TiTa2Sb (P42/mmc), on the lattice of TiV2Sb | r2SCAN | mean density of states in a window of roughly ±0.2 eV centred on E_F: 0.886 states/eV per atom
Au4Ga3Sb (I4/mmm) | BEEF-vdW | mean density of states in a window of roughly ±0.2 eV centred on E_F: 0.407 states/eV per atom